Computed values

At the DFT (r2SCAN) level, MoGa5 [No. 167] shows an energy above hull (E_hull) of 106 meV per atom, a cohesive energy E_c of 3.34 eV atom⁻¹, a density of states at the Fermi level of 0.21 per eV per atom, an unrenormalised electronic heat capacity coefficient of 3.00 mJ/(mol K²) and a theoretical density of 7.80 g cm⁻³.